Calculated properties

According to DFT (PBEsol), Mg2Zn2S3Se (P3m1) has a cell volume of 173.4 Å³, a number of atoms in the cell of 8 and a volume per atom of 21.67 Å³.
At the DFT (PBEsol) level, Rb3TlIn4Se4 (Cm) shows a conventional cell volume (24 atoms) of 774.9 Å³ and a volume per atom of 32.29 Å³.
At the PET-OMat-S (machine-learned potential) level, orthorhombic Mg-Au compound Mg₅Au₃ (Cmmm, No. 65) shows a cell volume of 301.8 Å³ and a number of formula units Z of 2.
At the r2SCAN meta-GGA level, trigonal Mg-Ni-Pd compound Mg₃NiPd₂ (P3̄m1, No. 164) shows a unit cell volume of 181.0 Å³ and a number of atoms in the cell of 12.
At the revTPSS level, fluorite CdF2 (Fm-3m) shows a conventional cell volume (12 atoms) of 159.1 Å³.
According to r2SCAN+D4, As2SSe2 (C2/m) has a unit cell volume (20 atoms) of 476.2 Å³.
According to mBEEF, In3AlPSb3 (R3m) has a volume of the unit cell (hexagonal axes, 24 atoms) of 747.4 Å³.
According to r2SCAN meta-GGA, hexagonal tantalum chromium aluminum carbide Ta₁₂CrAl₅C₆ (P6̄2m, No. 189) has a conventional cell volume (24 atoms) of 344.2 Å³.
At the r2SCAN meta-GGA level, rhombohedral Be₃Ba₃AsP₂H₃ (R3, No. 146) shows a cell volume (hexagonal axes, Z = 3) of 640.3 Å³ and a volume per atom of 17.79 Å³.
At the r2SCAN+rVV10 level, orthorhombic ScSCNCl₂ (Pmc2₁, No. 26) shows a conventional cell volume of 256.8 Å³ and a number of atoms in the cell of 12.
According to optB88-vdW, monoclinic AsSeCl (C2/m, No. 12) has a unit cell volume (Z = 4) of 300.7 Å³.
At the r2SCAN+rVV10 level, hexagonal BaHSBr (P6₃mc, No. 186) shows a cell volume V (Z = 2) of 231.6 Å³.